DFT results

r²SCAN+rVV10 run on SnO in I4/m, no. 87 finished: hole effective mass m_h* in the (001) plane = 1.0 m_0, hole eff. mass (c direction) = 0.69 m_0
r2SCAN run on Fe7Co in C2/m finished: 3d-projected local density of states at the Fermi level per eV per iron atom = 0.60, 3d-projected local density of states at the Fermi level per eV per cobalt atom = 0.27
r²SCAN+U run on CaVF₄ in I4₁md, no. 109 finished: in-plane (ab) electron effective mass = 0.59 m_0, electron effective mass along [001] = 0.60 m_0
r2SCAN run on Y₄Al₄O₁₁ in Pm, no. 6 (remark: signs depend on the cell's orientation) finished: r11^ion = -5.06 pm/V, r33^ion = 3.21 pm/V, r31^ion = -1.74 pm/V, r51^ion = 0.26 pm/V, r13^ion = -0.12 pm/V, r53^ion = -0.39 pm/V
r²SCAN shifted to the HSE06 gap run on AlTa(PO₄)₂(SO₄) in Cc, no. 9 finished: index of refraction at 589 nm for light polarized 4° from the c-axis = 1.67, n (E ∥ b, λ = 589 nm) = 1.69, refractive index n for 589 nm light polarised nearly normal to the b–c plane = 1.71
SCAN+rVV10 run on Cd3ZnS3Te in P3m1 (remark: doubtful: it includes the strain energy of another functional's geometry) finished: E_f = -0.66 eV/atom
HSE06 run on Cd₃BeTe₄ in I4̄2m, no. 121, N_{Te} defect (remark: further charges may be stable) finished: E(−/+) - E_VBM = 0.20 eV, E_CBM - E(−/+) = 1.87 eV
MACE-MPA-0 (machine-learned potential) run on KCu₂PO₄ in I4̄2m, no. 121 finished: average volume per atom = 12.6 Å³ per atom
r²SCAN+U+rVV10 run on CrRhBr₆ in C2, no. 5, at 600 K finished: phonon frequency at 50% of cumulative κ_lat (grain size 100 nm) = 44 1/cm, phonon frequency at 90% of cumulative κ_lat (grain size 100 nm) = 110 1/cm
r²SCAN+U run on CoFeF4 in P21/c, at 300 K finished: phonon frequency at 50% of cumulative κ_lat (grain size 100 nm) = 96 1/cm, phonon frequency at 90% of cumulative κ_lat (grain size 100 nm) = 215 1/cm
r²SCAN+rVV10 run on (11̄1) BiAuCl₆ surface in P1̄, no. 2, Cl termination above a half-occupied layer of Au and 3 Cl, from the bulk band edges finished: E_vac − E_VBM = 8.12 eV
r2SCAN run on Na₂Li₂CaP₂ in R3̄m, no. 166 finished: frequency of the lowest Γ-point optical mode (negative values denote imaginary frequencies) = 133.5 1/cm, average high-frequency dielectric constant = 6.517, n_avg (long-wavelength limit, mean over directions) = 2.553